DFT results

TlSmTe$_2$ (thallium samarium telluride) [R-3m, no. 166] by r²SCAN+rVV10 -> heat of formation -1.3 eV per atom
Ti$_2$RuCoSb$_2$ (titanium ruthenium cobalt antimonide) [R3m, no. 160] by GGA-PBEsol -> heat of formation -0.5 eV per atom
LaSc2Ag2 [P4/mbm] by r2SCAN meta-GGA -> heat of formation -0.1 eV per atom
dibismuth trimolybdenum dodecaoxide [P2$_1$/c, no. 14] by SCAN -> heat of formation -1.9 eV per atom
Pt$_2$CuSi (platinum copper silicide) [P4/mmm, no. 123] by HSE06 hybrid DFT (remark: doubtful: it includes the strain energy of another functional's geometry) -> heat of formation -0.5 eV per atom
Pt$_2$ZrSe$_3$Te$_3$ [P31m, no. 157] by HSE06+D3(BJ) (remark: doubtful: it includes the strain energy of another functional's geometry) -> heat of formation -0.6 eV per atom
Heusler SnCuRh$_2$ [Fm-3m, no. 225] by rVV10 -> heat of formation -0.3 eV per atom
Sc$_2$Zr$_3$Si$_4$ (scandium zirconium silicide) [P2$_1$/c, no. 14] by r2SCAN meta-GGA -> heat of formation -0.9 eV per atom